First-principles data

* SmSF in P4/nmm, mobile electrons: HSE06 S (300 K, doping 1e+18 cm⁻³) -381 uV/K, S (300 K, doping 1e+19 cm⁻³) -192 uV/K, S (300 K, doping 1e+20 cm⁻³) -58 uV/K
* ordered Bi₂Te₁.₅S₁.₅ in R3m, p-type transport: HSE06 + SOC S (300 K, doping 1e+18 cm⁻³) 43 uV/K, S (300 K, doping 1e+19 cm⁻³) 144 uV/K, S (300 K, doping 1e+20 cm⁻³) 57 uV/K
* monoclinic GeP in C2/m, electrons: HSE06 + SOC S (300 K, doping 1e+18 cm⁻³) -490 uV/K, S (300 K, doping 1e+19 cm⁻³) -300 uV/K, S (300 K, doping 1e+20 cm⁻³) -156 uV/K, S (300 K, doping 1e+21 cm⁻³) -58 uV/K
* barium trimolybdate in P2₁/c, mobile electrons: r2SCAN + SOC S (300 K, doping 1e+18 cm⁻³) -633 uV/K, S (300 K, doping 1e+19 cm⁻³) -435 uV/K, S (300 K, doping 1e+20 cm⁻³) -244 uV/K, S (300 K, doping 1e+21 cm⁻³) -75 uV/K
* Hf₃O₃N₂ in Cmc2₁, mobile electrons: HSE06 + SOC S (300 K, doping 1e+18 cm⁻³) -637 uV/K, S (300 K, doping 1e+19 cm⁻³) -439 uV/K, S (300 K, doping 1e+20 cm⁻³) -249 uV/K, S (300 K, doping 1e+21 cm⁻³) -93 uV/K
* CdCu₂SiSe₄ in I-42m, mobile electrons: r2SCAN + SOC (remark: The undoped crystal's own electrons and holes change the coefficient by 10 μV/K or more up to 10¹⁸ per cm³ at 900 K, and the second set's often at heavier doping and lower temperature too. Those values hang on the gap, and on giving electrons and holes the same relaxation time. r2SCAN usually makes a gap too narrow. HSE06 gives these bands a gap of 1.45 eV) S (300 K, doping 1e+18 cm⁻³) -219 uV/K, S (300 K, doping 1e+19 cm⁻³) -77 uV/K, S (300 K, doping 1e+20 cm⁻³) -24 uV/K
* tantalum diarsenide in C2/m, mobile electrons: HSE06 + SOC S (300 K, doping 1e+18 cm⁻³) -15 uV/K, S (300 K, doping 1e+19 cm⁻³) -29 uV/K, S (300 K, doping 1e+20 cm⁻³) -70 uV/K, S (300 K, doping 1e+21 cm⁻³) -25 uV/K
* AuAsTeO₆ in P-31c, p-type transport: r2SCAN + SOC (remark: The undoped crystal's own electrons and holes change the coefficient by 10 μV/K or more up to 10²¹ per cm³ at 300 K, up to 10²¹ at 600 K and up to 10²¹ at 900 K, and the second set's often at heavier doping and lower temperature too. Those values, of which some even have their sign reversed, hang on the overlap, and on giving electrons and holes the same relaxation time. r2SCAN can close a real gap) S (300 K, doping 1e+18 cm⁻³) 19 uV/K, S (300 K, doping 1e+19 cm⁻³) 20 uV/K, S (300 K, doping 1e+20 cm⁻³) 28 uV/K, S (300 K, doping 1e+21 cm⁻³) 66 uV/K
* Li3AlH6 in R-3, holes: HSE06 + SOC S (300 K, doping 1e+18 cm⁻³) 661 uV/K, S (300 K, doping 1e+19 cm⁻³) 463 uV/K, S (300 K, doping 1e+20 cm⁻³) 267 uV/K, S (300 K, doping 1e+21 cm⁻³) 95 uV/K
* PdS2 in C2/m, holes: HSE06 + SOC S (300 K, doping 1e+18 cm⁻³) 499 uV/K, S (300 K, doping 1e+19 cm⁻³) 304 uV/K, S (300 K, doping 1e+20 cm⁻³) 130 uV/K, S (300 K, doping 1e+21 cm⁻³) 36 uV/K
* TaCl4 in C2/m, electrons: HSE06 + SOC S (300 K, doping 1e+18 cm⁻³) -626 uV/K, S (300 K, doping 1e+19 cm⁻³) -428 uV/K, S (300 K, doping 1e+20 cm⁻³) -236 uV/K, S (300 K, doping 1e+21 cm⁻³) -77 uV/K
* SrCa₅Se₆ (strontium calcium selenide) in C2/m, p-type transport: HSE06 + SOC S (300 K, doping 1e+18 cm⁻³) 482 uV/K, S (300 K, doping 1e+19 cm⁻³) 287 uV/K, S (300 K, doping 1e+20 cm⁻³) 116 uV/K, S (300 K, doping 1e+21 cm⁻³) 32 uV/K
* Ba₃La₄O₉ (barium lanthanum oxide) in R3, mobile electrons: HSE06 + SOC S (300 K, doping 1e+18 cm⁻³) -417 uV/K, S (300 K, doping 1e+19 cm⁻³) -225 uV/K, S (300 K, doping 1e+20 cm⁻³) -76 uV/K
* BiTa₃O₉ (bismuth tantalum oxide) in P2₁/m, p-type transport: r2SCAN + SOC S (300 K, doping 1e+18 cm⁻³) 655 uV/K, S (300 K, doping 1e+19 cm⁻³) 457 uV/K, S (300 K, doping 1e+20 cm⁻³) 262 uV/K, S (300 K, doping 1e+21 cm⁻³) 94 uV/K
* ThNCl in P4/nmm, electrons: r2SCAN + SOC S (300 K, doping 1e+18 cm⁻³) -450 uV/K, S (300 K, doping 1e+19 cm⁻³) -257 uV/K, S (300 K, doping 1e+20 cm⁻³) -94 uV/K, S (300 K, doping 1e+21 cm⁻³) -22 uV/K
* Li8PtO6 in R-3, electrons: r2SCAN + SOC S (300 K, doping 1e+18 cm⁻³) -743 uV/K, S (300 K, doping 1e+19 cm⁻³) -545 uV/K, S (300 K, doping 1e+20 cm⁻³) -348 uV/K, S (300 K, doping 1e+21 cm⁻³) -160 uV/K